{"formula": "MoPb2", "sg": "P6222, no. 180", "xc": "GGA-PBE", "cell volume V (Z = 3) [Å³]": 207.6, "volume per atom [Å³]": 23.07}
{"formula": "Sc4N3Br", "sg": "R-3m", "xc": "r²SCAN", "cell volume V (hexagonal axes, Z = 3) [Å³]": 330.5}
{"formula": "HfZrSi4C6", "sg": "Cm, no. 8", "xc": "MACE-MPA-0 (machine-learned potential)", "cell volume V (24 atoms) [Å³]": 287.8, "volume per atom [Å³]": 11.99}
{"formula": "HgLaScCd", "sg": "F-43m", "xc": "HSE", "cell volume V (16 atoms) [Å³]": 420.7}